Q: What does r2SCAN+rVV10 give for the KLaO₂(101̄4)/Sr₂TiO₄(001) interface?
A: The interfacial work of separation is 1.53 J/m2, the shortest nearest-neighbour distance across the interface is 2.40 Å and the interface dipole is 0.0449 eV.

Q: What does r2SCAN+rVV10 give for the Ba₂In₂O₅(100)/LiBr(100) interface?
A: The interfacial work of separation is 0.51 J/m2, the shortest nearest-neighbour distance across the interface is 1.78 Å and the interface dipole is 0.31 eV.

Task: estimate the r2SCAN+rVV10 result for the GeAsSe(001)/ferroelectric orthorhombic ZrO₂(100) interface.
Answer: interfacial work of separation 0.48 J/m2, shortest nearest-neighbour distance across the interface 2.95 Å and interface dipole -0.81 eV

Task: estimate the r2SCAN+rVV10 result for the Tm(101̄0)/trigonal Pr₂O₃(011̄1) interface (remark: this method failed a lab check: work of separation).
Answer: interfacial work of separation 1.60 J/m2